Simulation summary

We ran r2SCAN+rVV10 on monoclinic SrCa$_4$Se$_5$ (C2/m, #12) (absolute temperature 600 K) and found that its upper cut-off frequency enclosing 50% of the integrated spectral thermal conductivity κ(ω) is 66 cm⁻¹ and its upper cut-off frequency enclosing 90% of the integrated spectral thermal conductivity κ(ω) is 126 cm⁻¹. We ran r2SCAN+U on trigonal MgNi$_2$O$_3$ (P$\bar{3}$m1, #164) (absolute temperature 600 K) and found that its upper cut-off frequency enclosing 50% of the integrated spectral thermal conductivity κ(ω) is 114 cm⁻¹ and its upper cut-off frequency enclosing 90% of the integrated spectral thermal conductivity κ(ω) is 328 cm⁻¹. When NaSr3SbO6 (R-3c) (at 600 K) is calculated with r²SCAN, the upper cut-off frequency enclosing 50% of the integrated spectral thermal conductivity κ(ω) is 61 cm⁻¹ and the upper cut-off frequency enclosing 90% of the integrated spectral thermal conductivity κ(ω) is 177 cm⁻¹. We ran r2SCAN+rVV10 on monoclinic InSbSe$_4$ (P2/m, #10) (absolute temperature 300 K) and found that its upper cut-off frequency enclosing 50% of the integrated spectral thermal conductivity κ(ω) is 45 cm⁻¹ and its upper cut-off frequency enclosing 90% of the integrated spectral thermal conductivity κ(ω) is 99 cm⁻¹. We ran r2SCAN+U on monoclinic Mn$_5$O$_8$ (C2/m, #12) (absolute temperature 300 K) and found that its upper cut-off frequency enclosing 50% of the integrated spectral thermal conductivity κ(ω) is 86 cm⁻¹ and its upper cut-off frequency enclosing 90% of the integrated spectral thermal conductivity κ(ω) is 230 cm⁻¹. We ran r²SCAN on alpha-Ga4GeO8 (C2/m) (at 300 K) and found that its upper cut-off frequency enclosing 50% of the integrated spectral thermal conductivity κ(ω) is 82 cm⁻¹ and its upper cut-off frequency enclosing 90% of the integrated spectral thermal conductivity κ(ω) is 215 cm⁻¹. When orthorhombic ZnAlCrO$_4$ (Imma, #74) (absolute temperature 600 K) is calculated with r2SCAN+U, the upper cut-off frequency enclosing 50% of the integrated spectral thermal conductivity κ(ω) is 93 cm⁻¹ and the upper cut-off frequency enclosing 90% of the integrated spectral thermal conductivity κ(ω) is 272 cm⁻¹. We ran r²SCAN on hexagonal BaAl(BO$_3$)F$_2$ (P6$_3$/m, #176) (absolute temperature 300 K) and found that its upper cut-off frequency enclosing 50% of the integrated spectral thermal conductivity κ(ω) is 73 cm⁻¹ and its upper cut-off frequency enclosing 90% of the integrated spectral thermal conductivity κ(ω) is 367 cm⁻¹. We ran r²SCAN on triclinic Y$_4$Zr$_3$O$_{12}$ (P1, #1) (absolute temperature 600 K) and found that its upper cut-off frequency enclosing 50% of the integrated spectral thermal conductivity κ(ω) is 59 cm⁻¹ and its upper cut-off frequency enclosing 90% of the integrated spectral thermal conductivity κ(ω) is 211 cm⁻¹. When CuAl2-type Ta$_2$Ni (I4/mcm, #140) (absolute temperature 600 K) is calculated with r²SCAN, the upper cut-off frequency enclosing 50% of the integrated spectral thermal conductivity κ(ω) is 74 cm⁻¹ and the upper cut-off frequency enclosing 90% of the integrated spectral thermal conductivity κ(ω) is 214 cm⁻¹. We ran r2SCAN+rVV10 on orthorhombic CsSmCdTe$_3$ (Cmcm, #63) (absolute temperature 300 K) and found that its upper cut-off frequency enclosing 50% of the integrated spectral thermal conductivity κ(ω) is 31 cm⁻¹ and its upper cut-off frequency enclosing 90% of the integrated spectral thermal conductivity κ(ω) is 79 cm⁻¹. We ran r²SCAN on olivine-type LiScSiO$_4$ (absolute temperature 300 K) and found that its upper cut-off frequency enclosing 50% of the integrated spectral thermal conductivity κ(ω) is 81 cm⁻¹ and its upper cut-off frequency enclosing 90% of the integrated spectral thermal conductivity κ(ω) is 213 cm⁻¹. We ran r2SCAN+rVV10 on trigonal Y$_2$SiCl$_2$ (P$\bar{3}$m1, #164) (absolute temperature 600 K) and found that its upper cut-off frequency enclosing 50% of the integrated spectral thermal conductivity κ(ω) is 72 cm⁻¹ and its upper cut-off frequency enclosing 90% of the integrated spectral thermal conductivity κ(ω) is 137 cm⁻¹. When CoP2O6 (C2/c) (at 600 K) is calculated with r2SCAN+U, the upper cut-off frequency enclosing 90% of the integrated spectral thermal conductivity κ(ω) is 563 cm⁻¹. When B4 MgO (absolute temperature 300 K) is calculated with r²SCAN, the upper cut-off frequency enclosing 50% of the integrated spectral thermal conductivity κ(ω) is 176 cm⁻¹ and the upper cut-off frequency enclosing 90% of the integrated spectral thermal conductivity κ(ω) is 325 cm⁻¹. We ran r²SCAN on rhombohedral LaLuO$_3$ (R$\bar{3}$, #148) (absolute temperature 300 K) and found that its upper cut-off frequency enclosing 50% of the integrated spectral thermal conductivity κ(ω) is 47 cm⁻¹ and its upper cut-off frequency enclosing 90% of the integrated spectral thermal conductivity κ(ω) is 135 cm⁻¹. We ran r²SCAN on stetindite (CeSiO$_4$) (absolute temperature 600 K) and found that its upper cut-off frequency enclosing 50% of the integrated spectral thermal conductivity κ(ω) is 77 cm⁻¹ and its upper cut-off frequency enclosing 90% of the integrated spectral thermal conductivity κ(ω) is 277 cm⁻¹. When triclinic ZnInAlTeSe$_3$ (P1, #1) (absolute temperature 300 K) is calculated with r2SCAN+rVV10, the upper cut-off frequency enclosing 50% of the integrated spectral thermal conductivity κ(ω) is 34 cm⁻¹ and the upper cut-off frequency enclosing 90% of the integrated spectral thermal conductivity κ(ω) is 70 cm⁻¹. When rhombohedral Cr$_2$S$_3$ (absolute temperature 600 K) is calculated with r²SCAN, the upper cut-off frequency enclosing 50% of the integrated spectral thermal conductivity κ(ω) is 79 cm⁻¹ and the upper cut-off frequency enclosing 90% of the integrated spectral thermal conductivity κ(ω) is 158 cm⁻¹. We ran r²SCAN on rhombohedral CaY$_2$ZrO$_6$ (R3, #146) (absolute temperature 300 K) and found that its upper cut-off frequency enclosing 50% of the integrated spectral thermal conductivity κ(ω) is 63 cm⁻¹ and its upper cut-off frequency enclosing 90% of the integrated spectral thermal conductivity κ(ω) is 157 cm⁻¹. We ran r²SCAN on orthorhombic YCoB$_2$ (Pnma, #62) (absolute temperature 600 K) and found that its upper cut-off frequency enclosing 50% of the integrated spectral thermal conductivity κ(ω) is 106 cm⁻¹ and its upper cut-off frequency enclosing 90% of the integrated spectral thermal conductivity κ(ω) is 160 cm⁻¹. We ran r²SCAN on orthorhombic Pr$_2$Cu$_2$O$_5$ (Pbam, #55) (absolute temperature 300 K) and found that its upper cut-off frequency enclosing 50% of the integrated spectral thermal conductivity κ(ω) is 63 cm⁻¹ and its upper cut-off frequency enclosing 90% of the integrated spectral thermal conductivity κ(ω) is 289 cm⁻¹. We ran r2SCAN+U on CdV2(P2O7)2 (P-1) (at 600 K) and found that its upper cut-off frequency enclosing 50% of the integrated spectral thermal conductivity κ(ω) is 121 cm⁻¹ and its upper cut-off frequency enclosing 90% of the integrated spectral thermal conductivity κ(ω) is 576 cm⁻¹. We ran r2SCAN+U on trigonal FeGaRuO$_6$ (P$\bar{3}$1c, #163) (absolute temperature 300 K) and found that its upper cut-off frequency enclosing 50% of the integrated spectral thermal conductivity κ(ω) is 70 cm⁻¹ and its upper cut-off frequency enclosing 90% of the integrated spectral thermal conductivity κ(ω) is 175 cm⁻¹.